First-principles data

Task: estimate the r2SCAN meta-GGA result for MgFe4Al8 in I4/mmm.
Answer: colour CIELAB (L*) 75, colour CIELAB (a*) 2, colour CIELAB (b*) -1 and colour CIELAB (C*) 2

Q: What does MACE-MPA-0 (machine-learned potential) give for a neutral Te vacancy (site 5 of 7) in HfZr3SeTe7 in Pm (24-atom cell, from the pure elements) (remark: doubtful: it includes the strain energy of another functional's geometry)?
A: The defect formation energy is 2.20 eV.

Task: estimate the r2SCAN meta-GGA result for LaAgZn3 in P63/mmc.
Answer: unscreened plasma energy of free electrons 3.98 eV, least unscreened plasma energy over polarisations 3.67 eV, lowest plasmon 11.84 eV, plasmonic quality −ε1/ε2 at 633 nm 0.44, sunlight absorbed by an opaque piece 35 % and daylight through a 10 nm film 27 %

Q: What does r2SCAN meta-GGA give for NaCoTiSe3 in P21/m?
A: The hole mass (at 6° from [101]) is 0.84 m_e, the hole mass (along b) is 3.4 m_e and the hole mass (at 5° from [10−1]) is 11 m_e.

Task: estimate the r2SCAN meta-GGA result for WC-type vanadium nitride.
Answer: shear modulus 278.9 GPa and Young's modulus 664 GPa
When VN (NaCl type, Fm-3m) is measured, the shear modulus is 142 GPa and the Young's modulus is 357 GPa.

Q: What does r²SCAN+rVV10 give for SrCaSn2Te4 in P2/m?
A: The energy above hull is 61 meV/atom, the cohesive energy is 3.71 eV/atom, the density is 5.41 g/cm³ and the formation energy with spin-orbit coupling is -1.060 eV/atom.

Task: estimate the r²SCAN + spin-orbit coupling result for MgHg2Se2S in Cmc21 (remark: The undoped crystal's own electrons and holes change the coefficient by 10 μV/K or more up to 10¹⁸ per cm³ at 900 K, and the second set's often at heavier doping and lower temperature too. Those values hang on the gap, and on giving electrons and holes the same relaxation time. r2SCAN usually makes a gap too narrow. HSE06 gives these bands a gap of 1.21 eV).
Answer: undoped Seebeck coefficient with scattering by density of states (600 K) -625 μV/K and undoped Seebeck coefficient with scattering by density of states (900 K) -406 μV/K

Q: What does r²SCAN+rVV10 give for a GaS/MoxW1−xSe2 (x = 0.75) heterobilayer?
A: The binding energy is 14.74 meV/Å², the spacing is 3.518 Å and the interface dipole is -0.035 eV.